{"formula": "C8H10Cu2F4N4O2", "sg": "P2_1/c", "xc": "r2SCAN+rVV10", "Bader volume averaged over Cu sites [Å³]": 9.3, "Bader volume averaged over C sites [Å³]": 9.1, "Bader volume averaged over O sites [Å³]": 16.1, "Bader volume averaged over N sites [Å³]": 12.8, "Bader volume averaged over H sites [Å³]": 3.7, "Bader volume averaged over F sites [Å³]": 14.7}
{"formula": "CrRh9Pt2", "sg": "P4/mmm", "xc": "r2SCAN meta-GGA", "Bader volume averaged over Cr sites [Å³]": 9.6, "Bader volume averaged over Rh sites [Å³]": 14.0, "Bader volume averaged over Pt sites [Å³]": 15.7}
{"formula": "BaPtO3", "sg": "P6_3mc", "xc": "r2SCAN meta-GGA", "Bader volume averaged over Ba sites [Å³]": 24.7, "Bader volume averaged over Pt sites [Å³]": 13.0, "Bader volume averaged over O sites [Å³]": 13.5}
{"formula": "Co3IrTe8", "sg": "C2/m", "xc": "r2SCAN+rVV10", "Bader volume averaged over Co sites [Å³]": 12.2, "Bader volume averaged over Ir sites [Å³]": 19.9, "Bader volume averaged over Te sites [Å³]": 27.5}
{"formula": "C14H24CuN2O10S4", "sg": "P-1", "xc": "r2SCAN+rVV10", "Bader volume averaged over N sites [Å³]": 12.4, "Bader volume averaged over H sites [Å³]": 5.3, "Bader volume averaged over Cu sites [Å³]": 9.6, "Bader volume averaged over C sites [Å³]": 10.4, "Bader volume averaged over O sites [Å³]": 17.3, "Bader volume averaged over S sites [Å³]": 10.5}
{"formula": "Na3Cr3TaSe8", "sg": "R-3m", "xc": "r2SCAN meta-GGA", "Bader volume averaged over Na sites [Å³]": 9.6, "Bader volume averaged over Cr sites [Å³]": 10.9, "Bader volume averaged over Ta sites [Å³]": 13.8, "Bader volume averaged over Se sites [Å³]": 32.2}
{"formula": "Ca2Rh5GaB2", "sg": "P4/mbm", "xc": "r2SCAN meta-GGA", "Bader volume averaged over Ca sites [Å³]": 11.1, "Bader volume averaged over Rh sites [Å³]": 17.4, "Bader volume averaged over Ga sites [Å³]": 13.3, "Bader volume averaged over B sites [Å³]": 7.7}
{"formula": "Se2S", "sg": "C2", "xc": "r2SCAN+rVV10", "Bader volume averaged over Se sites [Å³]": 26.8, "Bader volume averaged over S sites [Å³]": 24.7}
{"formula": "Li2Pb3ThTe6", "sg": "C2/m", "xc": "r2SCAN+rVV10", "Bader volume averaged over Li sites [Å³]": 4.5, "Bader volume averaged over Pb sites [Å³]": 27.2, "Bader volume averaged over Th sites [Å³]": 24.1, "Bader volume averaged over Te sites [Å³]": 44.9}
{"formula": "YCu2AgP2", "sg": "P-3m1", "xc": "r2SCAN meta-GGA", "Bader volume averaged over Y sites [Å³]": 14.3, "Bader volume averaged over Cu sites [Å³]": 12.9, "Bader volume averaged over Ag sites [Å³]": 16.9, "Bader volume averaged over P sites [Å³]": 20.7}
{"formula": "Ba3BAsS7", "sg": "Pnma", "xc": "r2SCAN+rVV10", "Bader volume averaged over Ba sites [Å³]": 26.6, "Bader volume averaged over B sites [Å³]": 4.7, "Bader volume averaged over As sites [Å³]": 13.6, "Bader volume averaged over S sites [Å³]": 30.6}
{"formula": "KLi2LaCl6", "sg": "R3", "xc": "r2SCAN+rVV10", "Bader volume averaged over K sites [Å³]": 20.9, "Bader volume averaged over Li sites [Å³]": 3.6, "Bader volume averaged over La sites [Å³]": 22.1, "Bader volume averaged over Cl sites [Å³]": 31.7}
{"formula": "BiOF", "sg": "Pnma", "xc": "r2SCAN+rVV10", "Bader volume averaged over Bi sites [Å³]": 17.2, "Bader volume averaged over O sites [Å³]": 12.4, "Bader volume averaged over F sites [Å³]": 13.1}
{"formula": "Y3Cu", "sg": "Immm", "xc": "r2SCAN meta-GGA", "Bader volume averaged over Y sites [Å³]": 23.5, "Bader volume averaged over Cu sites [Å³]": 32.8}
{"formula": "Er2Te4SO14", "sg": "P-1", "xc": "r2SCAN meta-GGA", "Bader volume averaged over Er sites [Å³]": 12.4, "Bader volume averaged over Te sites [Å³]": 18.2, "Bader volume averaged over S sites [Å³]": 3.5, "Bader volume averaged over O sites [Å³]": 14.1}
{"formula": "KNOF2", "sg": "Pnma", "xc": "r2SCAN meta-GGA", "Bader volume averaged over K sites [Å³]": 19.3, "Bader volume averaged over N sites [Å³]": 9.6, "Bader volume averaged over O sites [Å³]": 15.8, "Bader volume averaged over F sites [Å³]": 16.7}